DFT results

Compound; Symmetry; System; Theory; Calculated occupied-unoccupied gap [eV]
Ge6 S3 Se2 Te1; Cm; Al_Ge (next to 4 S, 1 Se and 1 Te), x_Al = 5.56%; HSE; 0.000
Al1 Ga3 P3 Sb1; Amm2; -; LDA; 0.044